Calculated properties

r2SCAN shifted to the HSE06 gap gives Sr2Cu3O5 [Immm] a calculated absorption onset energy minus bandgap of 0.52 eV, an absorption threshold for vertical transitions at α = 10 μm⁻¹ of 3.04 eV, a coefficient of direct absorption for 589 nm light of 0.00 per μm and a limiting efficiency of a 0.5-micrometre-thick solar cell based on the direct absorption spectrum of 4.2 %.